Computed values

Formula; Symmetry; System; Functional; Result
Co3Pd; R-3m; (0001) surface, slab: large; DFT (r2SCAN); "r²SCAN adsorption energy of H -0.10 eV; r²SCAN adsorption energy of S -0.62 eV; E_ads(H) − E_ads(S) (r2SCAN) 0.52 eV"
Nb2AlC MAX phase; P63/mmc; (10-10) surface; DFT (r2SCAN); r²SCAN adsorption energy of H -0.69 eV
AlTi4N3; P63/mmc; (10-10) surface; DFT (r2SCAN); "r²SCAN adsorption energy of H -0.82 eV; r²SCAN adsorption energy of N -2.06 eV; E_ads(H) − E_ads(N) (r2SCAN) 1.244 eV"
TaMoB; P4/mbm; (001) surface, slab: large; DFT (r2SCAN); "r²SCAN adsorption energy of H -0.99 eV; r²SCAN adsorption energy of N -3.09 eV; E_ads(H) − E_ads(N) (r2SCAN) 2.11 eV"